When P63/mmc Hf(0001) on R-3m Al4C3(0001) is calculated with r2SCAN+rVV10, the shortest interatomic distance across the interface is 2.41 Å and the interface dipole potential is 0.801 eV.
When rhombohedral Ca4Zn3Al (R-3m) is calculated with r2SCAN, the imaginary part of the interband dielectric function at 0.5 eV is 24, the imaginary part of the interband dielectric function at 0.75 eV is 11, the imaginary part of the interband dielectric function at 1 eV is 8.4, the imaginary part of the interband dielectric function at 1.25 eV is 6.5, the imaginary part of the interband dielectric function at 1.5 eV is 6.1 and the imaginary part of the interband dielectric function at 2 eV is 11.
When orthorhombic CaY3Al2 (Pmma) is calculated with r2SCAN, the Ca 3d projected DOS at the Fermi level (states/eV per Ca atom) is 0.21, the Y 4d projected DOS at the Fermi level (states/eV per Y atom) is 0.95 and the Al 3p projected DOS at the Fermi level (states/eV per Al atom) is 0.23.
When MnCo2 (C2/m) is calculated with r2SCAN, the magnetization M is 2.40 Bohr magnetons per atom.
When the (101) face of tetragonal CuGa2Te4 (I-42m) (slab thickness = 5.2 Å) is calculated with HSE06 (remark: doubtful: it includes the strain energy of another functional's geometry), the surface energy per unit area is 0.40 J m-2.
We ran HSE06 on rhombohedral BiSiSe3 (R-3) and found that its calculated electronic band gap of a single layer is 2.12 eV.
When the Vac_Te[0] defect (site 4 of 4) in triclinic Pb8STe7 (P-1) (32-atom supercell, elemental reference states) is calculated with SOGGA (remark: doubtful: it includes the strain energy of another functional's geometry), the E_form is 2.21 eV.
When hexagonal CrRuAs (P-62m) is calculated with r2SCAN (remark: metallic, and in good metals electrons carry most of the heat), the B/G is 2.06, the longitudinal speed of sound is 5.81 km s⁻¹, the transverse wave speed cT is 3.15 km s⁻¹, the average acoustic velocity is 3.52 km s⁻¹, the θD is 428 K and the minimum lattice thermal conductivity is 1.1 W/m·K.
We ran r2SCAN on BiSc3O6 (Ia-3) and found that its magnetization M is 0.00 Bohr magnetons per atom.
When CuInTe2 (I-42d) is calculated with r2SCAN with spin–orbit coupling (remark: The undoped crystal's own electrons and holes change the coefficient by 10 μV/K or more up to 10¹⁸ per cm³ at 600 K and up to 10¹⁹ at 900 K, and the second set's often at heavier doping and lower temperature too. Those values, of which some even have their sign reversed, hang on the gap, and on giving electrons and holes the same relaxation time. r2SCAN usually makes a gap too narrow. HSE06 gives these bands a gap of 0.80 eV), the Seebeck coefficient α at room temperature without doping is -389 uV/K, the Seebeck coefficient α at 600 K without doping is -192 uV/K and the Seebeck coefficient α at 900 K without doping is -139 uV/K.
We ran HSE06 on monoclinic CsGeH (P2_1/m) and found that its calculated Eg is 0.97 eV.
When the (11-20) surface of Ba2PdGe (R3m) (4.5 Å film) is calculated with r2SCAN+SOC (remark: doubtful: it includes the strain energy of another functional's geometry), the surface energy per unit area is 0.57 J m-2.
When KNaHgS2 (Cmme) is calculated with r2SCAN+rVV10, the density of states effective mass for electrons is 0.45 m₀, the effective DOS Nc (T = 300 K) is 7.7e+18 cm^-3, the gap to the next-higher conduction band is 0.46 eV, the hole mass is 1.8 m₀, the mdh* is 4.7 m₀ and the effective DOS Nv (T = 300 K) is 2.6e+20 cm^-3.
When cubic Pd7Zn (Fm-3m) is calculated with r2SCAN, the reflectivity (450 nm) is 61 %, the reflectivity (550 nm) is 66 %, the reflectivity (633 nm) is 72 % and the reflectivity (650 nm) is 73 %.
We ran r2SCAN+rVV10 on cubic Mn2PdTe4 (Fd-3m) and found that its Mn 3d projected DOS at the Fermi level (states/eV per Mn atom) is 0.23, its Pd 4d projected DOS at the Fermi level (states/eV per Pd atom) is 0.41, its Te 5s projected DOS at the Fermi level (states/eV per Te atom) is 0.018 and its Te 5p projected DOS at the Fermi level (states/eV per Te atom) is 0.43.
When holes in In2Te3 (Cc) is calculated with r2SCAN with spin–orbit coupling (remark: The undoped crystal's own electrons and holes change the coefficient by 10 μV/K or more up to 10¹⁸ per cm³ at 900 K, and the second set's often at heavier doping and lower temperature too. Those values hang on the gap, and on giving electrons and holes the same relaxation time. r2SCAN usually makes a gap too narrow. HSE06 gives these bands a gap of 1.03 eV), the absolute Seebeck coefficient S(T = 600 K) at doping level N = 1e+18 cm⁻³ is 529 uV/K, the absolute Seebeck coefficient S(T = 600 K) at doping level N = 1e+19 cm⁻³ is 335 uV/K, the absolute Seebeck coefficient S(T = 600 K) at doping level N = 1e+20 cm⁻³ is 167 uV/K and the absolute Seebeck coefficient S(T = 600 K) at doping level N = 1e+21 cm⁻³ is 64 uV/K.
When the Cu_Zn defect in monoclinic Zn2WO4 (C2/c) is calculated with the study of a defect (r2SCAN, along one configuration coordinate), the full width at half height of the defect luminescence band at room temperature is 0.31 eV and the Huang-Rhys factor of the defect is 6.8.
We ran HSE06 on triclinic C10H16F6N10O2Si (P-1) and found that its calculated smallest direct gap is 4.60 eV and its calculated Eg (with SOC) is 4.53 eV.
When rhombohedral Al2BiSb (R-3m) is calculated with r2SCAN+rVV10, the formation energy is -0.01 eV atom⁻¹.
When La12Ru6Bi (Im-3) is calculated with r2SCAN, the imaginary part of the interband dielectric function at 3 eV is 16 and the imaginary part of the interband dielectric function at 5 eV is 7.1.
We ran r2SCAN on tetragonal Y3NiPd2 (P4/mmm) and found that its ⟨ε2^inter⟩ (800–2500 nm) is 9.6.
We ran r2SCAN+rVV10 on the (001) face of monoclinic Ba2SiP2 (P2_1/c) (Si termination above Ba) and found that its isotropic part of the surface stress tensor (positive for tension) is 0.4 N/m.
When monoclinic Rb2LaCeS4 (P2/m) is calculated with r2SCAN+rVV10, the μ_0M_s is 0.049 T.
When triclinic C8H16N2O8S2 (P-1) is calculated with LDA, the calculated Eg is 3.06 eV.